Computed values

formula; symmetry; system; theory; result
monoclinic Ta2Nb3Ru2; No. 12; ruthenium-99 Mössbauer spectra; r2SCAN; "Ru Mössbauer isomer shift with respect to ruthenium metal 0.01 mm/s; nuclear quadrupole coupling constant of ruthenium 0.35 mm/s; Ru-site V_zz 4.56 ×10²¹ V/m²; asymmetry parameter η of the Ru EFG tensor 0.54"
tetragonal Nb2MoRu; No. 123; ruthenium-99 Mössbauer spectra; r2SCAN; "Ru Mössbauer isomer shift with respect to ruthenium metal -0.02 mm/s; nuclear quadrupole coupling constant of ruthenium -0.38 mm/s; Ru-site V_zz -4.89 ×10²¹ V/m²; asymmetry parameter η of the Ru EFG tensor 0.00"
ScFe4Ru; F-43m; 99Ru Mössbauer spectrum; r2SCAN; "Ru Mössbauer isomer shift with respect to ruthenium metal -0.23 mm/s; nuclear quadrupole coupling constant of ruthenium 0.00 mm/s"